Calculated properties

With DFT (LDA), we obtain for AgKF6 [No. 166] (external pressure of 4.5 GPa) a lowest zone-centre optic mode frequency (negative when imaginary) of -84.31 cm^-1, a relative permittivity εr (electronic contribution, averaged over directions) of 3.843 and a n∞ (orientational average) of 1.960.

Calculations on Ti3Si [No. 63] with DFT-r2SCAN yield a formation energy per atom of -0.48 eV per atom.

Calculations on Co4Ca3Ge4 [No. 217] with DFT-r2SCAN yield a C11 of 156 GPa, a C12 of 44.9 GPa and a C44 of 42.9 GPa.

Calculations on Al6WTa [No. 123] with DFT-r2SCAN yield a C_abs/V of a small sphere in water (400–700 nm) of 6.1 μm²/μm³ and a C_abs/V of a small sphere in water (700–1350 nm) of 4.5 μm²/μm³.

Calculations on FeSr2O3 [No. 71] with r2SCAN+U yield an average Sr vibrational frequency ωav of 146 cm^-1, an average Fe vibrational frequency ωav of 224 cm^-1 and an average O vibrational frequency ωav of 340 cm^-1.

Calculations on cubic CdSe(110) covered by CaF2(110) with r2SCAN+rVV10 with HSE06 band edges yield a valence-band offset (CaF2 minus CdSe) of -3.63 eV and a conduction-band offset (CaF2 minus CdSe) of 4.48 eV.

With BEEF-vdW, we obtain for a neutral copper vacancy in Cu2LaO4 [No. 88] (28-site supercell, all Δμ = 0 relative to the elemental phases) (remark: doubtful: it includes the strain energy of another functional's geometry) a formation energy of 2.76 eV.

Calculations on Mo2SmTlO8 [No. 126] with DFT-r2SCAN yield an in-plane (ab) hole effective mass of 1.7 mₑ and a hole mass parallel to the c-axis of 8.9 mₑ.

Calculations on the (100) surface of SnRhCrO6 [No. 102] (top layer 3 O, then CrRhSn) with DFT-r2SCAN yield a local magnetic moment of the topmost Cr atoms of 0.99 Bohr magnetons and a local magnetic moment of the topmost Rh atoms of 0.39 Bohr magnetons.

With r2SCAN+rVV10 shifted to the HSE06 gap, we obtain for Rb4HBr2Cl [No. 10] a long-wavelength index of refraction of 1.59, an ion-clamped dielectric constant of 2.53, a RI at 589 nm of 1.62, a static electronic birefringence of 0.004, a birefringence Δn at 589 nm of 0.004 and an Abbe value of 31.

With r2SCAN+rVV10, we obtain for K2HgSnSe4 [I-42m] a formation energy per atom of -0.88 eV per atom.

Calculations on GaZn3Sr [No. 119] with DFT-r2SCAN yield a shear modulus μ of 31 GPa and an elastic modulus (E) of 79 GPa.